Calculated properties

Calculations on Y2MnAgC in P4/mmm with r2SCAN yield a bulk modulus of 92 GPa.